Calculated properties

Task: estimate the r2SCAN result for SrRhH5 in Pbcm.
Answer: effective mass of holes in the a direction 0.35 m_e, c-axis hole effective mass 1.6 m_e and hole eff. mass (b direction) 15 m_e

Q: What does PET-MAD-S 1.6 (machine-learned potential) give for rhombohedral ordered Hg0.4Zn0.6S in #160 (remark: without LO-TO splitting)?
A: The maximum zone-center phonon frequency (no LO-TO splitting) is 333 1/cm.

Q: What does r2SCAN give for La2Co3NiAs4 in P-4m2?
A: The elastic stiffness constant C11 is 217 GPa, the elastic stiffness constant C12 is 70.3 GPa, the elastic stiffness constant C13 is 87.8 GPa, the elastic stiffness constant C33 is 213 GPa, the elastic stiffness constant C44 is 85.4 GPa and the elastic stiffness constant C66 is 54.5 GPa.

Task: estimate the r2SCAN result for monoclinic Sr3Mg7In4 in #12.
Answer: elastic stiffness constant C46 -1.8 GPa

Q: What does r2SCAN give for Ba2V2Se2OF2 in I4/mmm (-0.75% uniaxial strain along [100]) (remark: not the ground state)?
A: The volume per atom is 19.3 Å³ per atom.

Task: estimate the r2SCAN result for hexagonal PaCoGeH in #187.
Answer: main component V_zz of the EFG tensor at Co 7.50 ×10²¹ V/m², η of the EFG at Co 0.01, Co quadrupolar coupling constant C_Q (absolute value) 76.2 MHz, highest zero-field quadrupole resonance frequency of the Co nuclei 16.3 MHz, main component V_zz of the EFG tensor at Ge 2.52 ×10²¹ V/m² and η of the EFG at Ge 0.03

Task: estimate the HSE06 + SOC result for an In0.25Al0.4375Ga0.3125N/InGaN (In content 25%) heterostructure, strained to ZnO (0001).
Answer: conduction band discontinuity ΔE_c (positive if higher in In0.25Ga0.75N) -0.423 eV, calculated bandgap of In0.25Al0.4375Ga0.3125N 2.896 eV and calculated bandgap of In0.25Ga0.75N 2.291 eV

Q: What does MACE-MPA-0 (machine-learned potential) give for rhombohedral Li3VS3Se in #160?
A: The volume per atom is 28.4 Å³ per atom.

Q: What does r2SCAN give for TmTc2 in P63/mmc?
A: The enthalpy of formation is -0.28 eV per atom.

Task: estimate the r2SCAN result for hcp ruthenium metal.
Answer: electronic DOS at the Fermi energy 0.77 per eV per atom

Task: estimate the r2SCAN result for cubic Co3MnTe4 in #215 (at 300 K).
Answer: median heat-carrier MFP 56 nm, median v_g of heat-carrying phonons 1.5 km s⁻¹ and κ-weighted median phonon relaxation time 35 ps

Task: estimate the PBEsol result for Pd2Si3 in P63/mmc.
Answer: enthalpy of formation -0.39 eV per atom

Q: What does r2SCAN+rVV10 give for triclinic C10H12N4OS in #2?
A: The K/μ is 2.02, the longitudinal speed of sound is 4.02 km s⁻¹, the transverse sound velocity is 2.19 km s⁻¹, the average elastic wave velocity v_m is 2.45 km s⁻¹, the θ_D is 347 K and the minimal lattice thermal conductivity (k_min) is 1.1 W m⁻¹ K⁻¹.

Q: What does r2SCAN+rVV10 give for monoclinic C16H10N4 in #5?
A: The elastic stiffness constant C44 is 8.4 GPa, the elastic stiffness constant C55 is 9.6 GPa, the elastic stiffness constant C66 is 3.0 GPa, the elastic stiffness constant C15 is -1.0 GPa, the elastic stiffness constant C25 is 1.2 GPa and the elastic stiffness constant C35 is 1.0 GPa.

Q: What does r2SCAN give for Sc2TiMnSi2 in P-4m2?
A: The Ti quadrupolar coupling constant C_Q (absolute value) is 1.33 MHz, the highest zero-field quadrupole resonance frequency of the Ti nuclei is 0.284 MHz, the main component V_zz of the EFG tensor at Mn is 2.32 ×10²¹ V/m², the η of the EFG at Mn is 0.00, the Mn quadrupolar coupling constant C_Q (absolute value) is 18.5 MHz and the highest zero-field quadrupole resonance frequency of the Mn nuclei is 5.55 MHz.

Q: What does r2SCAN give for Li2ZnGeS4 in Ama2?
A: The harmonic mean of the directional hole effective masses is 0.768 m_e.

Task: estimate the r2SCAN result for Sc6SbS4 in Cmcm.
Answer: main component V_zz of the EFG tensor at Sb -11.8 ×10²¹ V/m², η of the EFG at Sb 0.84, Sb quadrupolar coupling constant C_Q (absolute value) 155 MHz and highest zero-field quadrupole resonance frequency of the Sb nuclei 42.1 MHz

Q: What does r2SCAN give for monoclinic Y2CoGe3 in #8?
A: The mean Bader charge on yttrium atoms is 1.59 e, the mean Bader charge on cobalt atoms is -0.67 e and the mean Bader charge on germanium atoms is -0.84 e.

Q: What does r2SCAN+rVV10 give for cubic InAs (110) deposited on cubic Tm2O3 (110)?
A: The work of separation W_sep is 0.645 J/m^2, the shortest nearest-neighbor distance across the interface is 2.16 Å and the interface dipole (ID) is 1.48 eV.

Q: What does PBEsol+DMFT at 600 K with a fixed double counting, paramagnetic give for CoPd5ZnS2 in I-4m2 (double counting: fixed, bands: pbesol, kelvin: 600)?
A: The energy gap from paramagnetic DMFT is 0.0 eV, the m*/m_band (DMFT) is 1.43, the electronic specific heat coefficient γ per formula unit from dynamical mean-field theory is 22.3 mJ/(mol K²), the largest persistent on-site moment along one axis in the paramagnetic DMFT solution is 0.69 Bohr magnetons and the largest instantaneous local magnetic moment along one axis from DMFT is 1.65 Bohr magnetons.

Task: estimate the HSE06 result for a niobium–vacancy defect pair (Nb(Hf)–V(Hf)) in monoclinic hafnia (remark: the host may rearrange around Nb_Hf–v_Hf(0); Nb_Hf–v_Hf can rearrange into a lower defect).
Answer: metastable (-/0) charge transition level above the VBM 1.96 eV and metastable (-/0) charge transition level below the CBM 3.73 eV

Q: What does r2SCAN+rVV10 give for rhombohedral Bi2Te2S (0001) deposited on α-Zn2SiO4 (21-31)?
A: The work of separation W_sep is 0.41 J/m^2, the shortest nearest-neighbor distance across the interface is 2.68 Å and the interface dipole (ID) is -0.99 eV.

Q: What does r2SCAN+U+rVV10 give for triclinic CsPbVI6 in #1?
A: The m*_DOS (electrons) is 6.9 m_e, the CB effective density of states at 300 K is 4.6e+20 cm^-3, the energy separation to the next conduction band of the same spin is 0.91 eV, the energy separation to the opposite-spin conduction band minimum is 1.32 eV, the hole effective mass m_p* is 2.7 m_e and the density of states effective mass of holes is 3.1 m_e.

Q: What does r2SCAN+rVV10 give for the (210) surface of In4S in I4/m?
A: The specific surface energy is 0.43 J/m^2.